La3As2Se [C2/m] by GGA-PBEsol => unit cell volume (12 atoms) 337.3 Å³
cubic cesium lead chloride [Pm3̄m] by HSE06+D3 => unit cell volume (5 atoms) 178.2 Å³
Pb2SbF7 [C2/c] by GGA-PBE => volume of the unit cell 724.4 Å³, number of formula units Z 4, volume per atom 18.11 Å³
CaPdIn [P-62m] by r2SCAN+rVV10 => unit-cell volume (Z = 3) 199.5 Å³
orthorhombic Na₂TiO₃ [Cmc2₁] by GGA-PBEsol => unit-cell volume 349.2 Å³, number of formula units Z 4
Sr2LaBiO6 [P4/mmm] by GGA-PBEsol => volume of the unit cell 169.1 Å³, number of formula units Z 1
monoclinic Ag₂InAlTe₂Se₂ [C2] by r2SCAN+rVV10 => unit cell volume (16 atoms) 460.2 Å³
B4NAs3 [Pmm2] by HSE => unit cell volume (8 atoms) 91.64 Å³, volume per atom 11.45 Å³